Computed values

r²SCAN run on Mg6Ir (Cmcm) finished: hull distance = 42 meV atom⁻¹, crystal binding energy relative to isolated atoms = 2.68 eV per atom, DOS at E_F = 0.44 per eV per atom, γ_bare = 7.21 mJ/(mol K²), density = 3.97 g/cm3, formation energy with SOC = -0.185 eV per atom
r²SCAN run on intermetallic Mg8Mn (I4/mmm) finished: hull distance = 53 meV atom⁻¹, crystal binding energy relative to isolated atoms = 1.83 eV per atom, DOS at E_F = 0.47 per eV per atom, γ_bare = 9.99 mJ/(mol K²), density = 2.13 g/cm3
r²SCAN run on vanadium rhodium boride (VRhB3) (Cmcm) finished: hull distance = 48 meV atom⁻¹, crystal binding energy relative to isolated atoms = 6.33 eV per atom, DOS at E_F = 0.30 per eV per atom, γ_bare = 3.55 mJ/(mol K²), density = 7.19 g/cm3
r²SCAN run on LaPd3B (P4mm) finished: hull distance = 48 meV atom⁻¹, crystal binding energy relative to isolated atoms = 5.17 eV per atom, DOS at E_F = 0.19 per eV per atom, γ_bare = 2.30 mJ/(mol K²), density = 9.37 g/cm3
r²SCAN run on SrSc2In3 (P4/mmm) finished: hull distance = 54 meV atom⁻¹, crystal binding energy relative to isolated atoms = 3.35 eV per atom, DOS at E_F = 0.65 per eV per atom, γ_bare = 9.24 mJ/(mol K²), density = 5.66 g/cm3
r²SCAN run on CrCoB (Pnma) finished: hull distance = 60 meV atom⁻¹, crystal binding energy relative to isolated atoms = 5.02 eV per atom, DOS at E_F = 0.48 per eV per atom, γ_bare = 3.36 mJ/(mol K²), density = 7.32 g/cm3
r²SCAN run on Ag2CuSn (F-43m) finished: hull distance = 118 meV atom⁻¹, crystal binding energy relative to isolated atoms = 3.11 eV per atom, DOS at E_F = 0.22 per eV per atom, γ_bare = 2.08 mJ/(mol K²), density = 9.49 g/cm3, formation energy with SOC = 0.120 eV per atom
r²SCAN run on barium indium gallium germanide (Ba2In3Ga4Ge) (P-4m2) finished: hull distance = 55 meV atom⁻¹, crystal binding energy relative to isolated atoms = 3.10 eV per atom, DOS at E_F = 0.27 per eV per atom, γ_bare = 6.5 mJ/(mol K²), density = 6.30 g/cm3